Computed values

* ZnIn2 [I4/mcm, #140]: r2SCAN bulk modulus 50 GPa
* C16H12MnN2O4 [P-1, #2]: r²SCAN+rVV10 bulk modulus 28 GPa
* AgB3O5 [Pna2_1, #33]: r2SCAN bulk modulus 131 GPa
* Cd4Zn3S7 [R3m, #160]: PET-OMat-S (machine-learned potential) bulk modulus 58 GPa
* Sc3Ni8Al [R3m]: r2SCAN bulk modulus 162 GPa
* cubic cesium strontium chloride: r²SCAN+rVV10 bulk modulus 25 GPa
* Rh2HfSi [Cmcm, #63]: r2SCAN bulk modulus 218 GPa
* bismuth niobate [C2/c, #15]: MACE-MPA-0 (machine-learned potential) bulk modulus 129 GPa
* SrCuIn3 [I4mm, #107]: r2SCAN bulk modulus 53 GPa
* SrRh2Se6 [P-31m]: MACE-MPA-0 (machine-learned potential) bulk modulus 56 GPa
* CaYIn [P3m1, #156]: r2SCAN bulk modulus 44 GPa
* CoNiCu [P4/nmm, #129]: PET-OMat-S (machine-learned potential) bulk modulus 173 GPa